K2 Pd1 S2 (Cmc2<sub>1</sub>, orthorhombic) by GGA-PBEsol -> energy at which optical absorption first reaches 10 per micrometre 2.150 eV, R(589 nm) 29.42 %, optical constant n at 589 nm 3.318, k (589 nm) 0.397, optical constant n at 193 nm 1.612, k (193 nm) 1.015